First-principles data

Formula; Space group; Functional; B0 [GPa]; experimental value
IrV3O9; P-6c2; r2SCAN; 51; -
Au1 Bi1 K2; Cmcm; r2SCAN+rVV10; 19; -
SrTiH5; Pnma; r2SCAN; 48; -
1T-manganese dioxide; -; r2SCAN+U; 59; MnO2 (phase not stated): bulk modulus = 340 GPa (polycrystal, adiabatic, Birch-Murnaghan fit, initial density 4.31 g/cm3, shock-wave Hugoniot)